At the HSE06 hybrid DFT level, ZrPdSi in Pnma shows a theoretical band gap of 0.0 eV.